DFT results

Calculations on TaWO5 (C2/c) with r2SCAN+U yield a unit-cell volume of 340.5 Å³, a number of formula units Z of 4 and a volume per atom of 12.16 Å³.
With r2SCAN, we obtain for tetragonal LiGa3As2S2 (No. 115) a unit-cell volume of 171.0 Å³ and a number of formula units Z of 1.